Calculated properties

We ran ensemble Monte Carlo (on r2SCAN's valleys corrected by HSE06) on PbCd(BO3)2 (space group No. 148) (bands: hse06, direction: fastest, kelvin: 300, field: 100, length: 50) and found that its maximum electron drift velocity is 1.55 10⁷ cm/s, its electric field to reach 90% of the maximum electron drift velocity is 530 kV/cm, its electron drift velocity at 100 kV/cm is 0.50 10⁷ cm/s, its electron ⟨E⟩ at 100 kV/cm is 0.049 eV, its electron ⟨v⟩ over the first 50 nm travelled at F = 100 kV/cm is 0.49 10⁷ cm/s and its longitudinal electron mobility (∥ E, Monte Carlo) is 59 cm2/V·s.